{"compound": "hexagonal copper(III) fluoride (CuF₃)", "space_group": "P6₃22", "system": "-2% biaxial strain in the (10-10) plane", "method": "HSE", "cell volume per atom [Å3/atom]": 10.8}
{"compound": "monoclinic Ag₄Au₃Mg₂", "space_group": "C2/m", "system": "at 5 GPa", "method": "EAM (force field)", "cell volume per atom [Å3/atom]": 17.0}